PdSbO4 [Pnc2] / HSE06 / maximum absolute site-projected moment within Pd spheres 0.60 μB
CrSeS [P6_3mc], 300 K / r2SCAN+rVV10 / κL,a 44 W/m-K / b-axis lattice thermal conductivity 44 W/m-K / κL along c 2.4 W/m-K
indium(II) sulfide [Pnnm], In 3d5/2 / HSE06 / VBM-referenced binding energy (BE) 441.03 eV
EuGa4(100) [I4/mmm], 8.6 Å slab / HISS / magnetization M 1.43 μB/atom
V3Br7Cl [P3m1] / r2SCAN+U+rVV10 / V 3d partial density of states at the Fermi level per eV per V atom 1.63 / Br 4p partial density of states at the Fermi level per eV per Br atom 0.22 / Cl 3p partial density of states at the Fermi level per eV per Cl atom 0.003
sodalite (Na4Al3Si3O12Cl) / r2SCAN / mean net atomic charge of Na from Bader analysis 0.89 e / mean net atomic charge of Al from Bader analysis 2.58 e / mean net atomic charge of Si from Bader analysis 3.33 e / mean net atomic charge of O from Bader analysis -1.70 e / mean net atomic charge of Cl from Bader analysis -0.88 e
Sr3Ag4Ge2 [C2/m] / r2SCAN / atomic volume 26.3 Å³/atom
KTiVBr6 [C2/c] / HSE06 / maximum absolute site-projected moment within V spheres 2.58 μB / maximum absolute site-projected moment within Ti spheres 0.89 μB